Simulation summary

formula & symmetry & theory & reflectance at a wavelength of 450 nm [%] & reflectance at a wavelength of 550 nm [%] & reflectance at a wavelength of 633 nm [%] & reflectance at a wavelength of 650 nm [%] \\
\hline
Ba-Y-Pt compound BaY2Pt9 & R-3m, #166 & r2SCAN & 55 & 60 & 61 & 61 \\